* Sc₂NiGeSi in C2/m: r2SCAN Curie temperature 139 K, mean-field critical temperature 217 K, Weiss temperature 217 K, magnon bandwidth W 276 meV
* GaVO₃ in Pnma: r2SCAN+U Curie temperature 100 K, mean-field critical temperature 162 K, Weiss temperature 162 K, magnon bandwidth W 80 meV, spin wave stiffness D 67 meV Å², exchange stiffness coefficient 1.1 pJ/m
* Na2CaMnF6 in R3: r2SCAN+U Curie temperature 0.66 K, mean-field critical temperature 0.86 K, Weiss temperature 0.86 K, magnon bandwidth W 0.13 meV, spin wave stiffness D 0.45 meV Å², exchange stiffness coefficient 0.01 pJ/m
* V4Ru5Cu in P4/mmm: r2SCAN Curie temperature 122 K, mean-field critical temperature 165 K, Weiss temperature 165 K, magnon bandwidth W 295 meV
* Y₂ScSb₂ in P4/mbm: r2SCAN Curie temperature 98 K, mean-field critical temperature 141 K, Weiss temperature 136 K, magnon bandwidth W 436 meV
* MoPt₉Sn₂ in P4/mmm: r2SCAN Curie temperature 192 K, magnon bandwidth W 155 meV
* RbCr₂HfO₈ in C2/m: r2SCAN Curie temperature 134 K, mean-field critical temperature 216 K, Weiss temperature 216 K, magnon bandwidth W 341 meV
* PdTcF₆ in R-3: r2SCAN Curie temperature 285 K, mean-field critical temperature 404 K, Weiss temperature -404 K, magnon bandwidth W 106 meV, spin wave stiffness D 896 meV Å², exchange stiffness coefficient 3.3 pJ/m
* V5Mn3 in P4/mmm: r2SCAN Curie temperature 1410 K, mean-field critical temperature 2610 K, Weiss temperature -6130 K, magnon bandwidth W 927 meV
* Rb₂MnSc₂Se₆ in C2/m: r2SCAN+rVV10 Curie temperature 23 K, mean-field critical temperature 48 K, Weiss temperature 48 K, magnon bandwidth W 13 meV
* Sc₂Ru₃Zn in R-3m: r2SCAN Curie temperature 408 K, mean-field critical temperature 613 K, Weiss temperature 613 K, magnon bandwidth W 917 meV
* La₂CoMnO₆ in C2/m: r2SCAN+U Curie temperature 289 K, mean-field critical temperature 404 K, Weiss temperature 403 K, magnon bandwidth W 140 meV, spin wave stiffness D 169 meV Å², exchange stiffness coefficient 3.5 pJ/m [measured: La2CoMnO6 (double perovskite, P21/c): Curie temperature 230 K]
* orthorhombic Ni₄Nb₂O₉ in Pbcn: r2SCAN+U Curie temperature 33 K, mean-field critical temperature 62 K, Weiss temperature -55 K, magnon bandwidth W 23 meV
* Mg(VO)₄(PO₄)₄ in P1: r2SCAN+U Curie temperature 1.6 K, mean-field critical temperature 4.0 K, Weiss temperature 3.9 K, magnon bandwidth W 3.3 meV
* Fr₃Ru₂O₈ in R-3m: r2SCAN Curie temperature 20 K, mean-field critical temperature 30 K, Weiss temperature 30 K, magnon bandwidth W 18 meV
* Zr₃CoN in Cmcm: r2SCAN Curie temperature 243 K, mean-field critical temperature 339 K, Weiss temperature 339 K, magnon bandwidth W 349 meV